Simulation summary

At the r2SCAN+U+rVV10 level, NiMn$_2$O$_8$ [P$\bar{3}$] (T = 300 K) shows a frequency at which the normalised accumulated lattice thermal conductivity for 100 nm crystallites reaches 50% of 63 cm^-1 and a frequency at which the normalised accumulated lattice thermal conductivity for 100 nm crystallites reaches 90% of 188 cm^-1.

According to r2SCAN+rVV10 with HSE06 band edges, a H interstitial in gamma-Sr$_2$GeSe$_4$ (in the growth limit that most favours this defect) has a ΔH$_f$ (E$_F$ = E$_{VBM}$ + E$_g$/2) of 1.45 eV.

According to r2SCAN+U+rVV10, CdMnIn$_2$Cl$_6$ [R$\bar{3}$] has a MFA critical temperature T$_c$ of 12 K and an asymptotic Curie temperature of -37 K.

According to r2SCAN+U, Y$_2$V$_2$O$_7$ [P$\bar{1}$] (T = 300 K) has a median mean free path Λ of thermal energy carriers of 48 nm, a median v$_g$ of heat-carrying phonons of 3.2 km/s and a median phonon lifetime (heat-carrying modes) of 12 ps.

At the r2SCAN+U level, MgNb$_2$V$_2$O$_8$ [C2] shows an elastic constant C$_{11}$ of 211 GPa, an elastic constant C$_{12}$ of 58.7 GPa, an elastic constant C$_{13}$ of 79.1 GPa, an elastic constant C$_{22}$ of 84.9 GPa, an elastic constant C$_{23}$ of 81.2 GPa and an elastic constant C$_{33}$ of 259 GPa.

At the r2SCAN level, a film of PtIn$_2$ on Ge(001) shows a specific interface energy γ$_i$ of 0.81 J m-2.

At the r2SCAN level, TiNi$_4$Ga [C2/m] shows an elastic constant C$_{11}$ of 281 GPa, an elastic constant C$_{12}$ of 179 GPa, an elastic constant C$_{13}$ of 118 GPa, an elastic constant C$_{22}$ of 242 GPa, an elastic constant C$_{23}$ of 166 GPa and an elastic constant C$_{33}$ of 294 GPa.

According to HSE06, Se substituting for Zr in zirconium-oxygen glass (33.3 at.% Zr and 66.7 at.% O) (remark: this method missed its lab check; a learned potential made the glass; often inside a band) has a standard deviation over sites of the vertical charge transition level above the VBM, charge 0 to +1 of 0.11 eV.

At the r2SCAN with HSE06 band edges level, Sb vacancy in Ga2SbP [I-42d] (in the growth that favours it most) (remark: further charges may be stable) shows a ΔE$_f$(q = -3) with the Fermi energy at the VBM of 5.96 eV.

According to optB88-vdW, NiAg5In4 [C2/m] (remark: doubtful: it includes the strain energy of another functional's geometry) has a ΔE$_f$ of 0.02 eV per atom.

At the HSE06 level, Na$_3$Ag$_3$W$_2$O$_6$F$_6$ [R$\bar{3}$] shows a computed E$_{gap}$ of 4.02 eV.

According to r2SCAN+U, SrFe$_2$O$_4$ [P2$_1$/m] (T = 300 K) has a cutoff frequency for 50% of the phonon heat transport of 65 cm^-1 and a cutoff frequency for 90% of the phonon heat transport of 203 cm^-1.

At the r2SCAN level, YMg$_4$S$_5$ [I4/mmm] shows an unscreened Drude plasma frequency ħω_p of 2.94 eV, a lowest of the three principal unscreened plasma energies of 0.56 eV, a position of the lowest plasmon resonance of 1.56 eV, an interband absorption edge of 1.01 eV, a transparency window width above the plasmon energy of 0.05 eV and a percentage of solar radiation absorbed by an opaque slab of 73 %.

At the r2SCAN level, CaY$_5$Se$_6$ [C2/m] shows an unscreened Drude plasma frequency ħω_p of 4.49 eV, a lowest of the three principal unscreened plasma energies of 4.07 eV, a position of the lowest plasmon resonance of 2.48 eV, a transparency window width above the plasmon energy of 0.00 eV, a Q$_{LSP}$ (−ε′/ε″) at 633 nm of 2.4 and a percentage of solar radiation absorbed by an opaque slab of 34 %.

According to r2SCAN, a Na interstitial complexed with Mg substituting for Si in quartz (silica) [P3$_2$21] (remark: the host may rearrange around Mg_Si–Na_i(-3); Mg_Si–Na_i(-3) may not be converged; at or just beyond a band edge in HSE06) has an E(1−/3−) - E$_{VBM}$ of 7.25 eV.

At the r2SCAN level, A-type thulium oxyorthosilicate shows a Si–O nearest-neighbor distance of 1.60 Å and a Tm–O nearest-neighbor distance of 2.18 Å.

At the HSE06 level, URhIn [P-62m] shows a magnetization M of 0.80 Bohr magnetons per atom.

According to r2SCAN+rVV10, Sr$_6$Te$_3$SeS$_2$ [C2/m] has a density of states effective mass for electrons of 0.97 m0, an effective density of states for electrons at room temperature of 2.4e+19 cm^-3, an energy offset of the second conduction band from the first of 0.52 eV, an effective hole mass of 0.72 m0, a hole DOS mass m$_{dh}$ of 1.2 m0 and an effective density of states in the valence band at room temperature of 3.2e+19 cm^-3.

At the r2SCAN+U level, K$_3$Cr$_3$TiO$_8$ [R$\bar{3}$m] shows a magnetization M of 0.00 Bohr magnetons per atom.

At the r2SCAN with HSE06 band edges level, N substituting for O in orthorhombic perovskite yttrium cobaltite (on the 8d position, fractional coordinates 0.2, 0.55, 0.69) shows a relaxation energy for hole capture in charge state -1 of 0.35 eV, a ⟨ħω⟩ (h⁺ capture, initial q = -1) of 42 meV, a Huang–Rhys factor S (lower bound, hole capture, q = -1) of 8.3, a classical barrier ΔE$_b$ for non-radiative hole capture in the -1 charge state of 3.66 eV, an E$_{em}$ (radiative h⁺ capture, initial charge -1) of 2.27 eV and a photoluminescence linewidth at room temperature for recombination of a valence-band hole with the defect in charge state -1 of 0.35 eV.

At the r2SCAN+rVV10 level, thallium cobaltinitrite [Fm$\bar{3}$] shows an average volume per atom of 13.3 Å³/atom.

At the r2SCAN level, Rh5CuZn4 [P4/mmm] shows an unscreened Drude plasma frequency ħω_p of 6.16 eV, a lowest of the three principal unscreened plasma energies of 5.25 eV, a position of the lowest plasmon resonance of 19.28 eV, a Q$_{LSP}$ (−ε′/ε″) at 633 nm of 0.20, a percentage of solar radiation absorbed by an opaque slab of 33 % and a light transmittance τ$_v$ of a 10 nm layer of 30 %.

At the r2SCAN with HSE06 band edges level, a film of ErAs on GaAs(001) (remark: this method failed a lab check: a barrier's change between two contacts on one III–V crystal; this method failed a lab check: a barrier's change between two nitrides or other such compounds on Si or Ge; 4f levels left out) shows an electron Schottky barrier of 1.05 eV and a hole Schottky barrier of 0.18 eV. When ErAs on GaAs is measured, the Schottky barrier for electrons is 0.84 eV (n-type).

According to r2SCAN+rVV10, Cs6AuH4 [Cmcm] has a DOS at E$_F$ with SOC of 0.40 per eV per atom.